First-principles data

When the (10-10) surface of Ni2Cu7 (P-31m) (15.0 Å film) is calculated with LDA, the density of states within about 0.2 eV of the Fermi level is 0.560 states/eV per atom.
When Cd3BeS3Se (P4/mmm) is calculated with WC, the density of states within about 0.2 eV of the Fermi level is 0.139 states/eV per atom.
We ran r²SCAN on Na4Y3InO8 (R-3m) and found that its electron mass (in the ab plane) is 0.35 m_e and its electron mass (along c) is 0.55 m_e.
When Mn3Ru3Sn2 (P-6m2) is calculated with r2SCAN, by a search for non-collinear orders, the net moment with spins free to turn is 2.08 μB per formula unit.
We ran r2SCAN+U on BaCe2O4 (Pnma) and found that its isochoric specific heat at 298 K is 0.322 J/(g K).
We ran LAK on NbW4Mo2 (Cm) and found that its density of states within about 0.2 eV of the Fermi level is 0.362 states/eV per atom.
When the (10-10) surface of Zr3NiRhPdAl3 (P-6) (outermost layer a half layer of Al, subsurface ZrNiAl, Al and Rh) is calculated with r²SCAN, the work function is 4.23 eV.
We ran r²SCAN on ScTi3Cu2 (P4mm) and found that its electrons outside the atoms per formula unit is 0.27.
When the (110) surface of PdAuIn2 (Fm-3m) (9.4 Å film) is calculated with rev-vdW-DF2, the work function is 4.60 eV.
When Sr2CaPd3Si6 (C2/m) is calculated with HISS, the calculated band gap is 0.00 eV.
We ran r²SCAN on Y2IrCuGa4 (Amm2) (remark: metallic, and in good metals electrons carry most of the heat) and found that its bulk over shear modulus is 1.85, its longitudinal sound speed is 4.71 km/s, its transverse sound speed is 2.64 km/s, its mean sound speed is 2.94 km/s, its Debye temperature is 335 K and its minimum lattice thermal conductivity is 0.81 W/(m K).
When PbAg2SnS4 (Imma) is calculated with r²SCAN, the density of states within about 0.4 eV of the Fermi level is 0.262 states/eV per atom and the energy relative to the I222 (form 1) structure is 49.84 meV/atom.